DFT-r2SCAN predicts that Sr2Rh3IrSb4 [P-4m2] has an electronic density of states N(E<sub>F</sub>) with SO coupling of 0.49 per eV per atom.
r2SCAN, with independent particles predicts that BiIn2O5 [C2/c] has a 248 nm k value of the film of 0.61 and a 248 nm refractive index (RI) of the film of 2.37.
r2SCAN+U predicts that V<sub>3</sub>O<sub>5</sub>F<sub>3</sub> [Cc] has a volume of 11 A^3/atom.
r2SCAN+rVV10, from the optical spectrum gives BiTaS2 [P63/mmc] an intraband plasma frequency of 5.29 eV.